Computed values

At the r2SCAN+rVV10 level, C8H7ClN2 [C2/c] shows a volume of 10.6 Å³ per atom.
According to DFT-r2SCAN, Am6Mg7H26 [No. 12] has an energy above hull of 19 meV/atom, a cohesive energy of 2.62 eV/atom, a density of 6.35 g/cm³ and a formation energy with spin-orbit coupling of -0.384 eV/atom.
According to DFT-r2SCAN, CoNiPd [No. 12] has a field gradient Vzz (Co) of 2.43 ×10²¹ V/m², a field gradient's asymmetry (Co) of 0.55, a quadrupole coupling size (Co) of 24.7 MHz, a highest NQR line (Co) of 5.13 MHz, a field gradient Vzz (Ni) of -1.64 ×10²¹ V/m² and a field gradient's asymmetry (Ni) of 0.64.
At the DFT-r2SCAN level, PrGdCu2O2Se2 [No. 99] shows a nearest neighbours (Gd–O) of 2.27 Å, a nearest neighbours (Pr–O) of 2.36 Å and a nearest neighbours (Cu–Se) of 2.49 Å.